First-principles data

| crystal | symmetry | functional | result |
|---|---|---|---|
| Y3Mg2Pd3In | Amm2, no. 38 | DFT-r2SCAN | unscreened plasma energy of the conduction electrons 3.46 eV; minimum Drude plasma frequency over polarization directions 2.48 eV; first (lowest) plasmon energy 11.69 eV; Q_LSP (−ε′/ε″) at 633 nm 0.22; solar energy absorption of an opaque layer 38 %; VLT (10 nm film) 32 % |
| Ca2MgPt3Zn4 | P-4m2 | DFT-r2SCAN | unscreened plasma energy of the conduction electrons 4.27 eV; minimum Drude plasma frequency over polarization directions 3.75 eV; first (lowest) plasmon energy 11.45 eV; Q_LSP (−ε′/ε″) at 633 nm 0.57; solar energy absorption of an opaque layer 32 %; VLT (10 nm film) 30 % |
| HfZr5 | P-62m | DFT-r2SCAN | unscreened plasma energy of the conduction electrons 3.71 eV; minimum Drude plasma frequency over polarization directions 3.59 eV; Q_LSP (−ε′/ε″) at 633 nm 0.05; solar energy absorption of an opaque layer 38 %; VLT (10 nm film) 15 % |
| Li2In | Cmcm | DFT-r2SCAN | unscreened plasma energy of the conduction electrons 5.43 eV; minimum Drude plasma frequency over polarization directions 4.47 eV; first (lowest) plasmon energy 11.07 eV; solar energy absorption of an opaque layer 43 %; VLT (10 nm film) 32 %; hyperbolic bandwidth 0.00 eV |
| RhPtAl | I4mm, no. 107 | DFT-r2SCAN | unscreened plasma energy of the conduction electrons 6.21 eV; minimum Drude plasma frequency over polarization directions 5.43 eV; first (lowest) plasmon energy 17.66 eV; Q_LSP (−ε′/ε″) at 633 nm 0.31; solar energy absorption of an opaque layer 36 %; VLT (10 nm film) 27 % |
| LaTe2S | Cmcm | r2SCAN+rVV10 | unscreened plasma energy of the conduction electrons 6.48 eV; minimum Drude plasma frequency over polarization directions 0.23 eV; first (lowest) plasmon energy 15.25 eV; Q_LSP (−ε′/ε″) at 633 nm 1.1; solar energy absorption of an opaque layer 38 % |
| Sr2GaAl7 | P-4m2, no. 115 | DFT-r2SCAN | unscreened plasma energy of the conduction electrons 4.25 eV; minimum Drude plasma frequency over polarization directions 2.10 eV; first (lowest) plasmon energy 12.84 eV; solar energy absorption of an opaque layer 39 %; VLT (10 nm film) 13 %; hyperbolic bandwidth 0.33 eV |
| Zr2Ir5Ga | Pbam | DFT-r2SCAN | unscreened plasma energy of the conduction electrons 2.66 eV; minimum Drude plasma frequency over polarization directions 2.40 eV; first (lowest) plasmon energy 14.43 eV; solar energy absorption of an opaque layer 45 %; VLT (10 nm film) 16 %; hyperbolic bandwidth 0.00 eV |